Computed values

1. BaTa3Zn5 (P-6m2): DFT (r2SCAN) E_form -0.13 eV/atom
2. C10H16Cl3N5Os (C2/c), 189Os Mössbauer spectrum: r²SCAN+rVV10 osmium isomer shift δIS (rel. to Ir-189 source) -0.70 mm/s